compound & symmetry & theory & remark & result \\
\hline
AsPdRh & P4/nmm & DFT (PBEsol) & - & cell volume 91.04 Å³; number of formula units Z 2; volume per atom 15.17 Å³ \\
Pt$_2$RhZn & Cmmm & HSEsol & - & cell volume (8 atoms) 111.4 Å³ \\
PdSi$_{64}$ & P-43m & DFT (r2SCAN) & - & cell volume (65 atoms) 1299 Å³ \\
MnNiBi & P4/nmm & DFT (r2SCAN) & - & cell volume 110.6 Å³; number of atoms in the cell 6; volume per atom 18.44 Å³ \\
rocksalt NZr & - & revTPSS & - & cell volume (8 atoms) 96.22 Å³; volume per atom 12.03 Å³ \\
AlAsPTl & Cm & DFT (r2SCAN) & - & cell volume 398.7 Å³; number of formula units Z 4; volume per atom 24.92 Å³ \\
CuLi$_5$S$_3$ & P3m1 & DFT (r2SCAN) & - & cell volume 133.8 Å³; number of atoms in the cell 9 \\
BaCaSn & Pnma & hybrid DFT (HSE06) & - & cell volume 460.2 Å³; number of formula units Z 4; volume per atom 38.35 Å³ \\
O$_6$RhRuSr$_2$ & R-3 & DFT (r2SCAN) & - & cell volume (hexagonal axes) 364.2 Å³; number of atoms in the cell 30; volume per atom 12.14 Å³ \\
La$_3$Ni$_4$O$_2$P$_4$ & I4/mmm & DFT (r2SCAN) & - & cell volume (26 atoms) 425.1 Å³ \\
Se$_7$Sn$_2$Sr$_3$ & P2$_1$/c & r2SCAN+rVV10 & - & cell volume 1418 Å³; number of atoms in the cell 48 \\
BaTe$_2$Tl$_2$ & R-3m & r2SCAN+rVV10 & - & cell volume (hexagonal axes, 15 atoms) 572.6 Å³; volume per atom 38.17 Å³ \\
S$_4$SnTa & P2/m & DFT (LDA) & - & cell volume (6 atoms) 122.8 Å³; volume per atom 20.47 Å³ \\
GaGeKS$_3$Se & P1 & PET-OMAD-S+D3(BJ) (machine-learned potential) & - & cell volume (Z = 1) 172.3 Å³ \\
L12 InPt$_3$ & - & DFT (r2SCAN) & - & cell volume 64.68 Å³; number of formula units Z 1; volume per atom 16.17 Å³ \\
BTi$_2$ & R3m & DFT (PBEsol) & - & cell volume (hexagonal axes) 232.8 Å³; number of formula units Z 6 \\
Ag$_2$Cl$_6$KSb & R3 & DFT (PBEsol) & - & cell volume (hexagonal axes, Z = 3) 874.2 Å³ \\
rock-salt InN & Fm-3m & DFT (r2SCAN) & - & cell volume 101.3 Å³; number of atoms in the cell 8 \\
Ga$_4$S & I4/m & r2SCAN+rVV10 & - & cell volume (10 atoms) 177.8 Å³ \\
AsCsSr & P4/nmm & PET-OMAD-S (machine-learned potential) & - & cell volume (Z = 2) 238.8 Å³ \\
La$_{10}$Se$_{19}$ & P4$_2$/n & r2SCAN+rVV10 & - & cell volume 1532 Å³; number of atoms in the cell 58 \\
L12 Cu$_3$Zn & - & DFT (PBEsol) & - & cell volume (4 atoms) 47.35 Å³; volume per atom 11.84 Å³ \\
CsCu3TiS4 & P21/m & DFT (r2SCAN) & - & cell volume 405.7 Å³; number of formula units Z 2 \\
Be$_2$Cd$_3$Se$_6$Zn & P1 & SevenNet-0+D3(BJ) (machine-learned potential) & - & cell volume 278.0 Å³; number of formula units Z 1 \\
hcp Mg & P63/mmc & DFT (PBEsol) & - & cell volume (2 atoms) 44.96 Å³; volume per atom 22.48 Å³ \\
PtSiZr & P6$_3$mc & DFT (r2SCAN) & - & cell volume (Z = 2) 103.2 Å³ \\
FeIrO4 & I41md & DFT (r2SCAN) & doubtful & cell volume (24 atoms) 241.6 Å³ \\
Ba$_2$InRh$_3$Sn$_4$ & P-4m2 & DFT (r2SCAN) & - & cell volume 246.9 Å³; number of atoms in the cell 10; volume per atom 24.69 Å³ \\
GeLaPd$_3$ & Imma & PET-OMat-S (machine-learned potential) & - & cell volume (20 atoms) 409.3 Å³ \\
2H-WSe2 & P63/mmc & PBE+D3(BJ) & - & cell volume 119.2 Å³; number of atoms in the cell 6 \\
F$_3$Pb & R-3m & r2SCAN+rVV10 & - & cell volume (hexagonal axes) 346.8 Å³; number of atoms in the cell 24 \\
RbLi2PbF5 & P4/mmm & DFT (r2SCAN) & - & cell volume 124.8 Å³; number of formula units Z 1 \\